| compound | space group | system | functional | remark | result | observed |
|---|---|---|---|---|---|---|
| AuRhSr₂ | No. 11 | - | r²SCAN | - | nearest neighbours (Rh–Au) 2.72 Å; nearest neighbours (Sr–Rh) 3.17 Å | - |
| B3 BeTe(100) deposited on tetragonal Ga₂AsP(001) [zincblende (100)], coincidence cell 4 | - | - | r2SCAN+rVV10 | - | shortest distance across 2.16 Å | - |
| LaEu2SnN | P4/mmm | - | r2SCAN+rVV10 | - | states at the Fermi level per eV per atom of its element (N 2p) 0.10 | - |
| CuZn2Ga6 | R3 | - | r²SCAN | - | mean Bader basin volume (Cu) 14.7 Å³; mean Bader basin volume (Zn) 15.9 Å³; mean Bader basin volume (Ga) 17.9 Å³ | - |
| Zr3S2 | P63/mmc | (10-11) surface | r²SCAN | - | surface energy 1.7 J/m² | - |
| Ga₃NiLa | No. 107 | - | PBEsol | - | density of states within about 0.2 eV of the Fermi level 0.496 states/eV per atom | - |
| FeBiSbO₆ | No. 147 | T = 600 K | r2SCAN+U | - | cubic forces at classical thermal displacements percent of harmonic 21; four phonon percent of heat carrying phonons scattering 10; tunnelling percent of conductivity 17 | - |
| knebelite (FeMnSiO₄) | - | - | r2SCAN+U | - | calculated least direct gap 2.66 eV | - |
| Ga₃ZnHf₂ | No. 65 | - | r²SCAN | - | calculated band gap with spin-orbit coupling 0.00 eV | - |
| VHfSc₂O₆ | No. 146 | - | r2SCAN+U | - | shear modulus 80.0 GPa; Young's modulus 209 GPa; Poisson ratio 0.31; density 5.86 g/cm³; hydrostatic bulk modulus 180 GPa; universal anisotropy index 0.07 | - |
| Ge₃₄Ga₂₄Se₄₂ glass | - | - | r2SCAN+rVV10 | a learned potential made the glass; this method failed its lab check; its conductivities tend to be low | Allen-Feldman thermal conductivity (600 K) 0.263 W/(m K) | - |
| Co2GaGe | Fm-3m | - | HSEsol | - | lowest optical phonon at the zone centre (negative if imaginary) 212.3 cm⁻¹ | - |
| rock-salt SrO | No. 225 | - | HSE06 | - | isotropic shear modulus 59.3 GPa; isotropic Young's modulus 147 GPa; isotropic Poisson's ratio 0.236; elastic constant C11 176 GPa; elastic constant C12 51.3 GPa; elastic constant C13 51.3 GPa | shear modulus 58.7 GPa, Young's modulus 146.9 GPa (240 K, Hill average of single-crystal elastic constants), Poisson's ratio 0.21 (cubic, 293 K, polycrystal average from single-crystal data), C11 160.1 GPa (rock salt, single crystal), C12 46 GPa (298 K) |
| Sn₆PdBa₂ | No. 164 | - | r²SCAN | - | formation energy -0.6 eV per atom | - |
| Ti2PdPtCu2In2 | P-4m2 | - | r²SCAN | - | elastic constant (C11) 234 GPa; elastic constant (C12) 83.3 GPa; elastic constant (C13) 148 GPa; elastic constant (C33) 163 GPa; elastic constant (C44) 72.6 GPa; elastic constant (C66) 8.5 GPa | - |
| WV₄C₄ | No. 87 | - | GFN1-xTB (tight binding) | - | shear modulus (Hill average) 122.1 GPa; Young's modulus (Hill average) 306.8 GPa; elastic constant C11 412.1 GPa; elastic constant C12 105.0 GPa; elastic constant C13 108.8 GPa; elastic constant C33 418.8 GPa | - |
| HfPt2S3Se3 | Cm | - | HSE03 | - | calculated band gap 1.2 eV | - |
| ZnCdI4 | P2221 | - | OFR2 | - | mean electron effective mass 0.39 electron masses | - |
| Ru₂Ni₂La₃P₄ | No. 164 | - | r²SCAN | - | electrons per atom (filled shells, Ru 4d) 7.4; band centre from the Fermi level (filled shells, Ru 4d) -2.69 eV; electrons per atom (filled shells, P 3p) 3.6; band centre from the Fermi level (filled shells, P 3p) -3.92 eV | - |
| Hf₃SSe₅ | No. 156 | under 2 GPa pressure | rVV10 | - | lowest optical phonon at the zone centre (negative if imaginary) 23.55 cm⁻¹ | - |
| UNiBa₂O₆ | No. 225 | - | r2SCAN+U | - | density 7.61 g/cm³; energy above competing phases -11 meV/atom | - |
| Sr4FeRuO8 | Cmmm | - | r2SCAN+U | - | mean on site force constant (Sr) 111 N/m; mean on site force constant (Fe) 244 N/m; mean on site force constant (Ru) 590 N/m; mean on site force constant (O) 161 N/m | - |
| Ga₄InP₃As₂ | No. 160 | - | PBE0 | - | volume 22 Å³ per atom | - |
| Tl4MgU3Te8 | R-3m | - | r2SCAN+rVV10 | - | calculated whole band gap of the insulating spin 1.21 eV | - |